Calculated properties

Crystal; Symmetry; Method; Result
La2MgBaO5; Immm; MACE-MPA-0 (machine-learned potential); "volume of the conventional unit cell 285.0 Å³; number of atoms in the cell 18"
VFePb2O6; P4/mmm; r2SCAN+U; "volume of the conventional unit cell 243.2 Å³; number of formula units Z 2; volume per atom 12.16 Å³"
ordered Mg0.5Zn0.5GeO3; Cm; rigid-ion Morse (force field); volume of the conventional unit cell (20 atoms) 218.8 Å³
NbZrSb; Pnma; r2SCAN; "volume of the conventional unit cell (12 atoms) 251.5 Å³; volume per atom 20.96 Å³"
wurtzite ZnSe; -; PBEsol; "volume of the conventional unit cell 89.69 Å³; number of atoms in the cell 4; volume per atom 22.42 Å³"
Cr4AuGeC2; P-6m2; PBEsol; "volume of the conventional unit cell 89.13 Å³; number of formula units Z 1"
KRb2AsF6; Fm-3m; r2SCAN; "volume of the conventional unit cell 747.3 Å³; number of formula units Z 4"
Ni3AsF12; Im-3m; PBE+U; volume of the conventional unit cell (32 atoms) 461.1 Å³
10H-SiC; P3m1; HSE06; volume of the conventional unit cell (Z = 10) 205.6 Å³
NbSi2C2Sn; P3m1; PBEsol; "volume of the conventional unit cell 87.81 Å³; number of atoms in the cell 6; volume per atom 14.64 Å³"
Cs2NaCmI6; Fm-3m; r2SCAN+rVV10; volume of the conventional unit cell (40 atoms) 1817 Å³
hexagonal WC; -; PBEsol; "volume of the conventional unit cell 20.57 Å³; number of atoms in the cell 2"
CoTlCl3; P63/mmc; PET-OMat-S (machine-learned potential); "volume of the conventional unit cell 251.1 Å³; number of formula units Z 2; volume per atom 25.11 Å³"
PbAu4Ge; I-4m2; r2SCAN+SOC; volume of the conventional unit cell (Z = 2) 245.5 Å³
LaGeO6P; Pc; r2SCAN+rVV10; volume of the conventional unit cell (Z = 8) 828.7 Å³
Ca2Pt5AuAl4; Cmmm; WC; volume of the conventional unit cell (Z = 2) 430.1 Å³